AlP (P42/mnm) by DFT-r2SCAN → average on-site harmonic force constant for aluminum 175 N/m, average on-site harmonic force constant for phosphorus 193 N/m
pyrite-type MgTe2 (Pa-3) by r2SCAN+rVV10 → average on-site harmonic force constant for magnesium 60 N/m, average on-site harmonic force constant for tellurium 96 N/m
Cr4CoAgSe8 (F-43m) by DFT-r2SCAN → average on-site harmonic force constant for silver 88 N/m, average on-site harmonic force constant for cobalt 116 N/m, average on-site harmonic force constant for chromium 149 N/m, average on-site harmonic force constant for selenium 127 N/m
CdDyCsTe3 (Cmcm) by r2SCAN+rVV10 → average on-site harmonic force constant for cesium 24 N/m, average on-site harmonic force constant for dysprosium 85 N/m, average on-site harmonic force constant for cadmium 83 N/m, average on-site harmonic force constant for tellurium 82 N/m
V7S8 (P-1) by DFT-r2SCAN → average on-site harmonic force constant for vanadium 143 N/m, average on-site harmonic force constant for sulfur 157 N/m
Pa2PbO6 (P-3m1) by DFT-r2SCAN → average on-site harmonic force constant for lead 81 N/m, average on-site harmonic force constant for protactinium 386 N/m, average on-site harmonic force constant for oxygen 148 N/m
Ba2SiSe2S2 (P2_1/m) by r2SCAN+rVV10 → average on-site harmonic force constant for barium 61 N/m, average on-site harmonic force constant for silicon 284 N/m, average on-site harmonic force constant for selenium 119 N/m, average on-site harmonic force constant for sulfur 112 N/m
RhNa3Cl6 (P-31c) by DFT-r2SCAN → average on-site harmonic force constant for sodium 34 N/m, average on-site harmonic force constant for rhodium 317 N/m, average on-site harmonic force constant for chlorine 81 N/m
Al5Lu3O12 (Ia-3d) by DFT-r2SCAN → average on-site harmonic force constant for lutetium 241 N/m, average on-site harmonic force constant for aluminum 400 N/m, average on-site harmonic force constant for oxygen 262 N/m
Cr4MgCuSe8 (F-43m) by DFT-r2SCAN → average on-site harmonic force constant for copper 66 N/m, average on-site harmonic force constant for magnesium 107 N/m, average on-site harmonic force constant for chromium 149 N/m, average on-site harmonic force constant for selenium 126 N/m
La3ScS6 (Pnnm) by DFT-r2SCAN → average on-site harmonic force constant for lanthanum 121 N/m, average on-site harmonic force constant for scandium 122 N/m, average on-site harmonic force constant for sulfur 96 N/m
Ba4MgC4N8F2 (P2_1/c) by DFT-r2SCAN → average on-site harmonic force constant for barium 95 N/m, average on-site harmonic force constant for magnesium 120 N/m, average on-site harmonic force constant for carbon 870 N/m, average on-site harmonic force constant for nitrogen 479 N/m, average on-site harmonic force constant for fluorine 62 N/m
GaLaOS2 (Pbcm) by DFT-r2SCAN → average on-site harmonic force constant for lanthanum 114 N/m, average on-site harmonic force constant for gallium 255 N/m, average on-site harmonic force constant for oxygen 205 N/m, average on-site harmonic force constant for sulfur 124 N/m
RhGaO3 (R-3) by DFT-r2SCAN → average on-site harmonic force constant for gallium 247 N/m, average on-site harmonic force constant for rhodium 515 N/m, average on-site harmonic force constant for oxygen 247 N/m
ScAgCaF6 (P4_2nm) by DFT-r2SCAN → average on-site harmonic force constant for silver 61 N/m, average on-site harmonic force constant for calcium 149 N/m, average on-site harmonic force constant for scandium 309 N/m, average on-site harmonic force constant for fluorine 95 N/m
Al2YGe2 (P-3m1) by DFT-r2SCAN → average on-site harmonic force constant for yttrium 90 N/m, average on-site harmonic force constant for aluminum 108 N/m, average on-site harmonic force constant for germanium 142 N/m